DFT results

Q: What does r²SCAN give for monoclinic Cu2HfS2Se (C2/m)?
A: The elastic constant C11 is 136 GPa, the elastic constant C12 is 44.1 GPa, the elastic constant C13 is 42.1 GPa, the elastic constant C22 is 130 GPa, the elastic constant C23 is 38.0 GPa and the elastic constant C33 is 77.4 GPa.